Simulation summary

We ran SCAN+rVV10 on PtPdTe3S (Cm) and found that its cell volume is 263.7 Å³, its number of atoms in the cell is 12 and its volume per atom is 21.98 Å³.
When MgNb2N3 (P63/mmc) is calculated with r2SCAN meta-GGA, the cell volume (12 atoms) is 125.9 Å³.
We ran r2SCAN meta-GGA on Li2CuCl4 (C2/m) and found that its unit cell volume (14 atoms) is 268.0 Å³ and its volume per atom is 19.14 Å³.
When RbNCO (R3m) is calculated with DFT-LDA, the volume of the unit cell (hexagonal axes, 12 atoms) is 248.2 Å³.
When BiInSe3 (R3m) is calculated with PET-OMat-S+D3(BJ) (machine-learned potential), the unit cell volume (hexagonal axes, 15 atoms) is 398.4 Å³ and the volume per atom is 26.56 Å³.
We ran DFT (PBE) on Mg3SeTe2 (P3m1) and found that its unit cell volume (Z = 1) is 190.8 Å³.
When Y2ScAl (P4/mmm) is calculated with r2SCAN meta-GGA, the volume of the unit cell is 103.1 Å³ and the number of formula units Z is 1.
When Fe5Ni4Si3 (Imm2) is calculated with SevenNet-0 (machine-learned potential), the conventional cell volume is 268.1 Å³ and the number of formula units Z is 2.
We ran r2SCAN meta-GGA on Mg16MnCo15Ge16 (I-42m) and found that its cell volume (96 atoms) is 1471 Å³ and its volume per atom is 15.32 Å³.
When Si3C2Ge (C2221) is calculated with PET-OMat-S (machine-learned potential), the conventional cell volume (24 atoms) is 324.2 Å³.
When PtCu3 (Pmmm) is calculated with RPBE, the cell volume is 53.66 Å³ and the number of atoms in the cell is 4.
We ran DFT (PBE) on TiTa2Os2 (I4/mmm) and found that its unit cell volume is 160.9 Å³ and its number of formula units Z is 2.
When WFeNi6 (P4/mmm) is calculated with PET-OMat-S (machine-learned potential), the unit-cell volume is 92.29 Å³ and the number of formula units Z is 1.
When GaAl2As2Sb (Cm) is calculated with DFT (PBE), the unit cell volume (12 atoms) is 308.5 Å³.
When LiCu3O2 (R-3m) is calculated with DFT (PBEsol), the volume of the conventional unit cell (hexagonal axes) is 223.9 Å³ and the number of formula units Z is 3.
When ScNi6Ga6 (Immm) is calculated with r2SCAN meta-GGA, the unit cell volume is 339.0 Å³ and the number of atoms in the cell is 26.